Simulation summary

RuNiScP$_2$ (space group #119)
functional: r2SCAN
average volume of scandium atoms by Bader partitioning: 10.7 Å^3
average volume of nickel atoms by Bader partitioning: 11.1 Å^3
average volume of ruthenium atoms by Bader partitioning: 15.7 Å^3
average volume of phosphorus atoms by Bader partitioning: 15.5 Å^3

KBaInSb2 (space group C2/m)
functional: r2SCAN+rVV10
EFG V$_{zz}$ (K): -2.04 ×10²¹ V/m²
quadrupole asymmetry parameter for potassium: 0.39
K NQCC (absolute value): 2.97 MHz
highest pure quadrupole resonance frequency of potassium: 1.52 MHz
EFG V$_{zz}$ (Ba): 9.98 ×10²¹ V/m²
quadrupole asymmetry parameter for barium: 0.19